Computed values

B10Mg4Mn in P6/mmm
functional: r²SCAN
energy above the ground-state hull: 26 meV per atom
energy of cohesion: 5.01 eV per atom
DOS(E_F): 0.25 per eV per atom
unrenormalised electronic heat capacity coefficient: 8.7 mJ/(mol K²)
density ρ: 3.12 g/cm³

Ca2AuZn3Ge4 in P-4m2
functional: r²SCAN
energy above the ground-state hull: 57 meV per atom
energy of cohesion: 3.14 eV per atom
DOS(E_F): 0.26 per eV per atom
unrenormalised electronic heat capacity coefficient: 6.0 mJ/(mol K²)
density ρ: 6.54 g/cm³
ΔH_f (incl. SOC): -0.391 eV per atom

Se7Si3Y10 in C2/m
functional: r²SCAN
energy above the ground-state hull: 0.0 meV per atom
energy of cohesion: 5.43 eV per atom
DOS(E_F): 0.33 per eV per atom
unrenormalised electronic heat capacity coefficient: 15.4 mJ/(mol K²)
density ρ: 5.19 g/cm³

BiGa in Cmcm
functional: r²SCAN+rVV10
energy above the ground-state hull: 135 meV per atom
energy of cohesion: 2.65 eV per atom
DOS(E_F): 0.45 per eV per atom
unrenormalised electronic heat capacity coefficient: 2.10 mJ/(mol K²)
density ρ: 8.99 g/cm³
ΔH_f (incl. SOC): 0.136 eV per atom

Ba3Rh4Ga4 in I-43m
functional: r²SCAN
energy above the ground-state hull: 71 meV per atom
energy of cohesion: 4.19 eV per atom
DOS(E_F): 0.77 per eV per atom
unrenormalised electronic heat capacity coefficient: 19.8 mJ/(mol K²)
density ρ: 7.44 g/cm³

CaMg4Rh in Pmma
functional: r²SCAN
energy above the ground-state hull: 16 meV per atom
energy of cohesion: 2.66 eV per atom
DOS(E_F): 0.54 per eV per atom
unrenormalised electronic heat capacity coefficient: 7.62 mJ/(mol K²)
density ρ: 2.89 g/cm³

Si3Zr5 in I4/mcm
functional: r²SCAN
energy above the ground-state hull: 55 meV per atom
energy of cohesion: 6.14 eV per atom
DOS(E_F): 0.81 per eV per atom
unrenormalised electronic heat capacity coefficient: 15.20 mJ/(mol K²)
density ρ: 5.87 g/cm³
measured: Si3Zr5 (P63/mcm): Sommerfeld coefficient 23.36 mJ/(mol K²) (low-temperature specific heat), density 5.9 g/cm³

AlPt4Sc2Si in Amm2
functional: r²SCAN
energy above the ground-state hull: 42 meV per atom
energy of cohesion: 6.09 eV per atom
DOS(E_F): 0.27 per eV per atom
unrenormalised electronic heat capacity coefficient: 5.12 mJ/(mol K²)
density ρ: 11.92 g/cm³
ΔH_f (incl. SOC): -1.191 eV per atom

Ba3Pt8Sn in R3m
functional: r²SCAN
energy above the ground-state hull: 77 meV per atom
energy of cohesion: 5.26 eV per atom
DOS(E_F): 0.50 per eV per atom
unrenormalised electronic heat capacity coefficient: 14.2 mJ/(mol K²)
density ρ: 13.95 g/cm³
ΔH_f (incl. SOC): -0.649 eV per atom

BIr2Y in P6_222
functional: r²SCAN
energy above the ground-state hull: 101 meV per atom
energy of cohesion: 6.89 eV per atom
DOS(E_F): 0.52 per eV per atom
unrenormalised electronic heat capacity coefficient: 4.88 mJ/(mol K²)
density ρ: 12.82 g/cm³
ΔH_f (incl. SOC): -0.734 eV per atom

MgGa6Al3 in P21/m
functional: r²SCAN
energy above the ground-state hull: 103 meV per atom
energy of cohesion: 2.90 eV per atom
DOS(E_F): 0.38 per eV per atom
unrenormalised electronic heat capacity coefficient: 9.0 mJ/(mol K²)
density ρ: 5.06 g/cm³

Ga3N3Sc4Y2 in C2/c
functional: r²SCAN
energy above the ground-state hull: 98 meV per atom
energy of cohesion: 5.30 eV per atom
DOS(E_F): 0.21 per eV per atom
unrenormalised electronic heat capacity coefficient: 5.8 mJ/(mol K²)
density ρ: 5.14 g/cm³

Br9Cu2NiTl3 in P-3m1
functional: r²SCAN+U+rVV10
energy above the ground-state hull: 62 meV per atom
DOS(E_F): 0.28 per eV per atom
unrenormalised electronic heat capacity coefficient: 9.8 mJ/(mol K²)
density ρ: 6.44 g/cm³
ΔH_f (incl. SOC): -0.598 eV per atom

ScPd2Al3 in P6/mmm
functional: r²SCAN
energy above the ground-state hull: 47 meV per atom
energy of cohesion: 4.64 eV per atom
DOS(E_F): 0.38 per eV per atom
unrenormalised electronic heat capacity coefficient: 5.40 mJ/(mol K²)
density ρ: 5.65 g/cm³

Ba5Pd2Sb in I4/mcm
functional: r²SCAN
energy above the ground-state hull: 37 meV per atom
energy of cohesion: 3.32 eV per atom
DOS(E_F): 0.80 per eV per atom
unrenormalised electronic heat capacity coefficient: 15.04 mJ/(mol K²)
density ρ: 5.68 g/cm³
ΔH_f (incl. SOC): -0.704 eV per atom

AgCs3F7 in P4/mbm
functional: r²SCAN
energy above the ground-state hull: 0.0 meV per atom
energy of cohesion: 3.19 eV per atom
DOS(E_F): 0.49 per eV per atom
unrenormalised electronic heat capacity coefficient: 12.8 mJ/(mol K²)
density ρ: 4.69 g/cm³

Ag4Ca3Pd2 in C2/m
functional: r²SCAN
energy above the ground-state hull: 79 meV per atom
energy of cohesion: 3.24 eV per atom
DOS(E_F): 0.34 per eV per atom
unrenormalised electronic heat capacity coefficient: 7.20 mJ/(mol K²)
density ρ: 6.38 g/cm³

PSi3Te3Y8 in R-3m
functional: r²SCAN+rVV10
energy above the ground-state hull: 93 meV per atom
energy of cohesion: 5.27 eV per atom
DOS(E_F): 0.36 per eV per atom
unrenormalised electronic heat capacity coefficient: 12.6 mJ/(mol K²)
density ρ: 4.78 g/cm³
ΔH_f (incl. SOC): -1.253 eV per atom

Ba4CeO12Rh3 in C2/m
functional: r²SCAN
energy above the ground-state hull: 0.0 meV per atom
energy of cohesion: 5.41 eV per atom
DOS(E_F): 0.31 per eV per atom
unrenormalised electronic heat capacity coefficient: 14.8 mJ/(mol K²)
density ρ: 6.78 g/cm³

Ni4Sb3As in P-6m2
functional: r²SCAN
energy above the ground-state hull: 29 meV per atom
energy of cohesion: 3.88 eV per atom
DOS(E_F): 0.47 per eV per atom
unrenormalised electronic heat capacity coefficient: 8.80 mJ/(mol K²)
density ρ: 8.53 g/cm³
ΔH_f (incl. SOC): -0.234 eV per atom

CaLa3Zn4 in P4/mmm
functional: r²SCAN
energy above the ground-state hull: 11 meV per atom
energy of cohesion: 2.78 eV per atom
DOS(E_F): 0.68 per eV per atom
unrenormalised electronic heat capacity coefficient: 12.80 mJ/(mol K²)
density ρ: 5.73 g/cm³

In2Ir3Zn in P4/mmm
functional: r²SCAN
energy above the ground-state hull: 62 meV per atom
energy of cohesion: 4.78 eV per atom
DOS(E_F): 0.20 per eV per atom
unrenormalised electronic heat capacity coefficient: 2.82 mJ/(mol K²)
density ρ: 15.41 g/cm³
ΔH_f (incl. SOC): -0.149 eV per atom

Ca2Pt2Au in Immm
functional: r²SCAN
energy above the ground-state hull: 10 meV per atom
energy of cohesion: 4.74 eV per atom
DOS(E_F): 0.33 per eV per atom
unrenormalised electronic heat capacity coefficient: 3.85 mJ/(mol K²)
density ρ: 10.34 g/cm³
ΔH_f (incl. SOC): -0.920 eV per atom

TiRh6Al5 in Cmmm
functional: r²SCAN
energy above the ground-state hull: 10 meV per atom
energy of cohesion: 5.73 eV per atom
DOS(E_F): 0.40 per eV per atom
unrenormalised electronic heat capacity coefficient: 11.3 mJ/(mol K²)
density ρ: 8.21 g/cm³

Zr2Ni4Al3 in Cmce
functional: r²SCAN
energy above the ground-state hull: 85 meV per atom
energy of cohesion: 5.10 eV per atom
DOS(E_F): 0.77 per eV per atom
unrenormalised electronic heat capacity coefficient: 16.29 mJ/(mol K²)
density ρ: 6.40 g/cm³

Mg6NiPd5 in Cmmm
functional: r²SCAN
energy above the ground-state hull: 17 meV per atom
energy of cohesion: 3.56 eV per atom
DOS(E_F): 0.33 per eV per atom
unrenormalised electronic heat capacity coefficient: 9.4 mJ/(mol K²)
density ρ: 6.63 g/cm³

CuSiZr in Pnma
functional: r²SCAN
energy above the ground-state hull: 0.0 meV per atom
energy of cohesion: 5.46 eV per atom
DOS(E_F): 0.39 per eV per atom
unrenormalised electronic heat capacity coefficient: 2.76 mJ/(mol K²)
density ρ: 6.56 g/cm³

Al2Au5Y in Immm
functional: r²SCAN
energy above the ground-state hull: 101 meV per atom
energy of cohesion: 4.07 eV per atom
DOS(E_F): 0.32 per eV per atom
unrenormalised electronic heat capacity coefficient: 6.00 mJ/(mol K²)
density ρ: 12.25 g/cm³
ΔH_f (incl. SOC): -0.536 eV per atom

NiPd2Ta in I4/mmm
functional: r²SCAN
energy above the ground-state hull: 42 meV per atom
energy of cohesion: 5.60 eV per atom
DOS(E_F): 0.37 per eV per atom
unrenormalised electronic heat capacity coefficient: 3.52 mJ/(mol K²)
density ρ: 13.23 g/cm³
ΔH_f (incl. SOC): -0.396 eV per atom

LaMg4Ag in Pmma
functional: r²SCAN
energy above the ground-state hull: 18 meV per atom
energy of cohesion: 2.44 eV per atom
DOS(E_F): 0.56 per eV per atom
unrenormalised electronic heat capacity coefficient: 7.92 mJ/(mol K²)
density ρ: 3.84 g/cm³

Cr2Pd9Sn in P4/mmm
functional: r²SCAN
energy above the ground-state hull: 11 meV per atom
energy of cohesion: 4.19 eV per atom
DOS(E_F): 0.92 per eV per atom
unrenormalised electronic heat capacity coefficient: 25.9 mJ/(mol K²)
density ρ: 10.77 g/cm³
ΔH_f (incl. SOC): -0.261 eV per atom

Cu3FeLa2O10Sr2 in Pbam
functional: r²SCAN+U
energy above the ground-state hull: 0.0 meV per atom
DOS(E_F): 0.13 per eV per atom
unrenormalised electronic heat capacity coefficient: 5.6 mJ/(mol K²)
density ρ: 6.35 g/cm³